First-principles data

According to HSE06+D3(BJ), NbReMo₂Se₈ [Pmm2] has a cell volume (Z = 1) of 224.5 Å³ and a volume per atom of 18.71 Å³.

At the r2SCAN+D4 level, LiAg₅Br₆ [P3m1] shows a cell volume of 331.2 Å³ and a number of formula units Z of 1.

According to optPBE-vdW, CrCl₂I [Cmcm] (remark: not the ground state) has a cell volume of 467.9 Å³ and a number of formula units Z of 4.

According to r²SCAN, WMoN₂ [Imm2] has a cell volume (16 atoms) of 161.5 Å³.

According to r²SCAN, HfNiSiGe [Pm] has a cell volume (Z = 2) of 119.6 Å³.

At the rev-vdW-DF2 level, Fe₃Pt [P2/m] shows a cell volume (Z = 1) of 51.10 Å³.

According to LDA, tetragonal STO has a cell volume (Z = 4) of 229.8 Å³.

According to r2SCAN+rVV10, Ga2SeTe2 [R-3m] (remark: doubtful: it relaxed to a cell whose proportions differ from the given one's by over 8%) has a cell volume (hexagonal axes) of 382.8 Å³, a number of formula units Z of 3 and a volume per atom of 25.52 Å³.

At the non-SCC DFTB (tight binding) level, silicon dioxide (SiO₂) [C2] shows a cell volume of 388.9 Å³, a number of formula units Z of 8 and a volume per atom of 16.20 Å³.

At the r²SCAN level, CdCu₃O₄ [R3̄m] shows a cell volume (hexagonal axes, Z = 3) of 243.7 Å³.

According to LAK, Ca₂PbZrO₆ [Fm3̄m] has a cell volume (40 atoms) of 585.7 Å³.

At the r²SCAN level, CdPt₃S₄ [Pmmm] shows a cell volume of 164.6 Å³ and a number of atoms in the cell of 8.

According to r2SCAN+rVV10, C₂₆H₃₂N₁₀NiS₂ [P1̄] has a cell volume (71 atoms) of 700.1 Å³.

At the PBE level, Mo₄Nb₂N₃ [C2/m] shows a cell volume (18 atoms) of 229.3 Å³.

According to r2SCAN+rVV10, Cs₂TaBr₄F₂ [C2/m] has a cell volume of 571.5 Å³ and a number of atoms in the cell of 18.

At the PET-OMAD-S (machine-learned potential) level, MgAg₂TiS₄ [I4̄] shows a cell volume (Z = 2) of 351.0 Å³.

At the LDA level, Ti₂NbWN₂ [P4mm] shows a cell volume (6 atoms) of 71.19 Å³.

According to r²SCAN, Cd₂HgAsI₃ [Pm] has a cell volume of 272.8 Å³, a number of formula units Z of 1 and a volume per atom of 38.97 Å³.

At the r²SCAN level, CaMgO2 [P3121] shows a cell volume of 166.1 Å³ and a number of formula units Z of 3.

According to HSE06, Ba2Ag2S2Se [C2/m] has a cell volume (14 atoms) of 406.6 Å³ and a volume per atom of 29.04 Å³.

At the r²SCAN level, Ti₂MoC₂ [C2/m] shows a cell volume of 236.6 Å³, a number of atoms in the cell of 20 and a volume per atom of 11.83 Å³.

According to PBEsol, SrAg₂GeS₂Se₂ [P2₁2₁2] has a cell volume (Z = 2) of 373.7 Å³.

At the PET-MAD-S 1.6 (machine-learned potential) level, In₃GaSb₂As₂ [Amm2] shows a cell volume of 507.2 Å³, a number of formula units Z of 2 and a volume per atom of 31.70 Å³.

At the rev-vdW-DF2 level, Pt₃SSe₂Te₃ [P3m1] shows a cell volume of 200.7 Å³ and a number of formula units Z of 1.